First-principles data

DFT-r2SCAN run on Cu2InAlS4 (I-42m) finished: band center of the strongest IR absorption = 414 cm-1, highest infrared intensity among the vibrational modes = 993 km/mol, total infrared intensity = 2207 km/mol, max. polar LO freq. = 469 cm-1